Simulation summary

C18H12IN3O3 (P-1); r2SCAN+D3(BJ) (remark: doubtful); direction-averaged hole mass m_h (harmonic mean): 4.799 m0
Y6WS12 (R-3); DFT-PBEsol; direction-averaged hole mass m_h (harmonic mean): 0.580 m0
C14H24Si2 (C2/m); r2SCAN+rVV10 (remark: doubtful); direction-averaged hole mass m_h (harmonic mean): 2.715 m0
CdZn4Se4Te (Imm2); r2SCAN+rVV10; direction-averaged hole mass m_h (harmonic mean): 0.551 m0
Rb3Sc3Te4Se2 (C2/m); DFT (LDA); direction-averaged hole mass m_h (harmonic mean): 0.310 m0
Rb2KIrBr6 (Fm-3m); DFT-r2SCAN; direction-averaged hole mass m_h (harmonic mean): 2.424 m0; frequency of the highest optical mode at Γ in the computed cell: 224.0 cm^-1
normal spinel MgAl2O4; DFT-PBEsol; direction-averaged hole mass m_h (harmonic mean): 2.663 m0
Mg2ScNbO6 (Fm-3m); DFT-r2SCAN (remark: doubtful); direction-averaged hole mass m_h (harmonic mean): 1.537 m0
Pb3GeSe4 (C2/m); r2SCAN+rVV10 (remark: doubtful: the gap is so narrow that the bands may be inverted); direction-averaged hole mass m_h (harmonic mean): 0.381 m0
Cs2MnF6 (P-3m1); DFT-r2SCAN (remark: doubtful); direction-averaged hole mass m_h (harmonic mean): 7.347 m0
C6H6In2F2O4 (P-1), external pressure of 1 GPa; HSE06+D3 (remark: doubtful); direction-averaged hole mass m_h (harmonic mean): 1.422 m0
SnHfO3 (R3m); r2SCAN+rVV10; direction-averaged hole mass m_h (harmonic mean): 0.914 m0
RbKNaSb (F-43m); SCAN+rVV10; direction-averaged hole mass m_h (harmonic mean): 0.399 m0
M-type LuTaO4 (C2/c), -0.5% biaxial strain in the (001) plane; DFT-PBEsol; direction-averaged hole mass m_h (harmonic mean): 1.777 m0; strain energy per atom: 0.607 meV per atom; average in-plane stress (σ_xx + σ_yy)/2 (tensile > 0): -1.362 GPa
Rb2LiCrI6 (P-3m1); r2SCAN+rVV10; direction-averaged hole mass m_h (harmonic mean): 1.024 m0; highest spin moment of any atom: 3.175 Bohr magnetons
Ga2Al5Sb7 (R3m), +2% biaxial strain in the (0001) plane; DFT-r2SCAN; direction-averaged hole mass m_h (harmonic mean): 0.150 m0; strain energy per atom: 8.712 meV per atom; average in-plane stress (σ_xx + σ_yy)/2 (tensile > 0): 2.317 GPa
Na2InGaS4 (Amm2); DFT-HSE06 (remark: doubtful); direction-averaged hole mass m_h (harmonic mean): 1.617 m0
Nb2Ir2GaBi (I-42d); r2SCAN+rVV10 (remark: doubtful); direction-averaged hole mass m_h (harmonic mean): 0.525 m0
Li5PTe (P4/mmm), in the Li5PSe lattice; WC; direction-averaged hole mass m_h (harmonic mean): 0.429 m0
HfNb2WO10 (P4mm); r2SCAN+rVV10 (remark: doubtful); direction-averaged hole mass m_h (harmonic mean): 0.597 m0
BaBiSbO6 (P312); r2SCAN+D3(BJ)-ATM (remark: doubtful); direction-averaged hole mass m_h (harmonic mean): 5.141 m0
Mg2ZrSiO6 (R3); HLE17 (remark: doubtful); direction-averaged hole mass m_h (harmonic mean): 4.322 m0
C3H5N3O8 (Cmc2_1), -1% equibiaxial strain in (001); rVV10 (remark: doubtful); direction-averaged hole mass m_h (harmonic mean): 8.081 m0
CH8N4O4Te (P-1), +1% equibiaxial strain in (100); r2SCAN+D3(BJ); direction-averaged hole mass m_h (harmonic mean): 2.652 m0; strain energy per atom: 0.060 meV per atom; average in-plane stress (σ_xx + σ_yy)/2 (tensile > 0): 0.071 GPa
InHfF5 (Imm2); DFT-r2SCAN (remark: doubtful); direction-averaged hole mass m_h (harmonic mean): 1.438 m0
InGa5Al2As8 (R3m); DFT-r2SCAN; direction-averaged hole mass m_h (harmonic mean): 0.222 m0
Cd3MgS2Te2 (Pmm2), -1.6% equibiaxial strain in (100); BLYP+D3; direction-averaged hole mass m_h (harmonic mean): 0.282 m0; strain energy per atom: 2.960 meV per atom; average in-plane stress (σ_xx + σ_yy)/2 (tensile > 0): -0.969 GPa
Li3CuI4 (Amm2); PBEsol+U; direction-averaged hole mass m_h (harmonic mean): 0.749 m0
ordered Ga0.5Al0.5N (Cm); DFT-PBEsol; direction-averaged hole mass m_h (harmonic mean): 0.617 m0
ScSi2NbO8 (I-4m2); DFT-PBEsol; direction-averaged hole mass m_h (harmonic mean): 2.459 m0; G_Hill: 106.8 GPa; isotropic Young's modulus in the Voigt–Reuss–Hill (VRH) scheme: 276.6 GPa; elastic stiffness c11: 405.3 GPa; elastic stiffness c12: 79.22 GPa
GeFBr (P2_1/m), in the SnFBr lattice; TASK; direction-averaged hole mass m_h (harmonic mean): 0.950 m0
Sr2MgCl6 (C2/m); r2SCAN+D3(BJ) (remark: doubtful); direction-averaged hole mass m_h (harmonic mean): 2.395 m0